Calculated properties

r2SCAN gives V4Au2CN (P-3m1) a heat of formation of -0.6 eV atom⁻¹.